Simulation summary

hybrid DFT (HSE06) gives Mg5S4Te (space group R3m) an electron effective mass of 0.26 m_e.
OFR2 predicts that Cs2Ga2P2O (space group C2/m) has an electron effective mass of 0.33 m_e.
r2SCAN+U+rVV10 predicts that TiI2Cl (space group Amm2) has an electron effective mass of 7.90 m_e.
r2SCAN+rVV10 predicts that C12H30N2O7 (space group R3) has an electron effective mass of 6.00 m_e.
DFT (r2SCAN) predicts that KNO (space group C2/m) has an electron effective mass of 3.20 m_e.
DFT (r2SCAN) predicts that BiCd2InO6 (space group R3) has an electron effective mass of 0.18 m_e.
r2SCAN+D3(BJ) gives thiourea (thiocarbamide) (space group Pnma) ([001] axis strained uniaxially by +2.4%) an electron effective mass of 1.41 m_e.
optB88-vdW predicts that AuNCO (space group Pm) has an electron effective mass of 0.62 m_e.
r2SCAN+U gives AgCoF3 (space group P-1) an electron effective mass of 0.51 m_e.
r2SCAN+rVV10 predicts that Ba2CdBr6 (space group P21/c) has an electron effective mass of 0.57 m_e.
r2SCAN+rVV10 gives C12H18O2S (space group P-1) an electron effective mass of 6.00 m_e.
TASK predicts that CuAgCdSiTe4 (space group I-4) has an electron effective mass of 0.13 m_e.
r2SCAN+D3(BJ)-ATM predicts that BeCdZn2Se4 (space group R3m) has an electron effective mass of 0.14 m_e.
DFT (r2SCAN) gives Np(SO4)2 (space group C2/m) an electron effective mass of 11.00 m_e.
DFT (r2SCAN) gives NaBH4 (space group P42/nmc) an electron effective mass of 0.56 m_e.
r2SCAN+rVV10 gives TlBaPS4 (space group P2_1/m) an electron effective mass of 0.63 m_e.